Computed values

Formula, Space group, Method, Result
tetragonal Ni₆OsPt₈Zn, I4/mmm, r²SCAN, cell volume V (32 atoms) 430.4 Å³
tetragonal MgLa₂YN, P4/mmm, GGA-PBEsol, cell volume (5 atoms) 120.6 Å³
tetragonal SrNiSn₃, I4mm, MS-B86bl, unit cell volume 246.4 Å³; number of formula units Z 2
Na4WSe4S, P-1, r²SCAN, unit cell volume (Z = 2) 560.8 Å³
monoclinic Sc₃CuGe₃, C2/m, r²SCAN, volume of the unit cell 500.6 Å³; number of atoms in the cell 28; volume per atom 17.88 Å³
orthorhombic InCuS, Cmme, DFT-LDA, unit cell volume 299.4 Å³; number of formula units Z 4; volume per atom 24.95 Å³
triclinic CaBi₆O₄(PO₄)₄, P1̄, r²SCAN, unit cell volume (31 atoms) 419.1 Å³
monoclinic CaFe₃F₉, P2₁/m, r²SCAN+U, volume of the unit cell (Z = 2) 332.5 Å³; volume per atom 12.79 Å³
trigonal Al₂AsSb, P3m1, GGA-PBEsol, volume of the unit cell 103.7 Å³; number of formula units Z 1
rhombohedral Cd₆BeS₃Te₄, R3m, GGA-PBEsol, unit-cell volume (hexagonal axes) 1186 Å³; number of atoms in the cell 42; volume per atom 28.24 Å³
CaPd2Sn, P63/mmc, r²SCAN+D3(BJ)-ATM, volume of the unit cell 163.1 Å³; number of formula units Z 2
rhombohedral CaMgPtGaO₆, R3, r²SCAN, cell volume V (hexagonal axes) 326.8 Å³; number of formula units Z 3
cubic PdHfF₆, Fm3̄m, r²SCAN, unit cell volume (Z = 4) 576.6 Å³
cubic RuSeTe, P2₁3, GGA-PBEsol, volume of the conventional unit cell (Z = 4) 232.9 Å³
cubic TiRuFeAl, F4̄3m, SCAN+rVV10, volume of the unit cell 207.5 Å³; number of atoms in the cell 16
trigonal K₂PtC₂, P3̄m1, r²SCAN, cell volume V (5 atoms) 118.6 Å³